Calculated properties

In₃PSb₂ [P-3m1]
functional: PET-MAD-S 1.6 (machine-learned potential)
unit cell volume: 153.4 Å³
number of atoms in the cell: 6

Hg₂P₂Se₆ [P-1]
functional: rev-vdW-DF2
volume of the conventional unit cell (10 atoms): 257.0 Å³